DFT results

## Ba3OSeS (P21/m)
r2SCAN+rVV10 results
oxygen electric field gradient (V$_{zz}$): -1.20 ×10²¹ V/m²
oxygen electric field gradient (EFG) asymmetry parameter: 0.37
O quadrupolar coupling constant C$_Q$ (absolute value): 0.746 MHz
highest-frequency O NQR line: 0.218 MHz
selenium electric field gradient (V$_{zz}$): 6.42 ×10²¹ V/m²
selenium electric field gradient (EFG) asymmetry parameter: 0.12

## tetragonal NpO$_6$Rb$_2$Tl (I4/mmm)
r2SCAN + SOC results
spin splitting ΔE$_{VB}$: 0.00 meV
spin-splitting parameter α of the valence band: 0.00 eV Å
conduction band spin-splitting energy: 0.00 meV
k-linear conduction-band spin-splitting coefficient: 0.00 eV Å

## In0.3125Al0.5Ga0.1875As0.0625P0.9375/GaAs on GaAs(001)
HSE06 + SOC results
hole barrier from the first layer into the second layer: -0.698 eV
computed band gap E$_g$ of the first layer: 2.090 eV
computed band gap E$_g$ of the second layer: 1.304 eV

## C8H21NO3Se (P-1)
r2SCAN+rVV10 results
CBM effective mass: 12.00 m_0

## TiRu3 (P63/mmc)
PBEsol results
compression modulus: 274 GPa

## rhombohedral Li$_3$N$_3$NbSr (R$\bar{3}$)
r²SCAN results
energy offset between the first and second valence bands: 0.13 eV

## rhombohedral Cl$_6$LaLiNa$_2$ (R3)
r2SCAN+rVV10 results
shortest Li–Cl distance: 2.56 angstrom
shortest Na–Cl distance: 2.70 angstrom
shortest La–Cl distance: 2.76 angstrom

## monoclinic Ag$_2$LaZn (C2/c)
HSE06 results
computed bandgap: 0.00 eV

## Ge5SSe3Te (I4mm)
vdW-DF-cx results
volume per atom: 23.5 Å³/atom

## trigonal Cd$_2$OS (P3m1), nitrogen incorporated on the oxygen sublattice (N$_\text{O}$), 11.1% N doping
HSE12 results
remark: doubtful
M$_{tot}$ per cell: 1 μB

## tetragonal Ag$_2$Al$_4$PtRh (P4mm)
HSE06 results
near-Fermi-level density of states (DOS, window half-width ≈ 0.2 eV): 0.292 states/eV per atom

## monoclinic AsMg$_2$P$_3$Sn$_2$ (C2), negative charge carriers (e⁻)
r2SCAN + SOC results
(S²σ/τ)_max at room temperature subject to abs(S) ≥ 100 μV/K: 15 ×10¹⁰ W/(m K² s)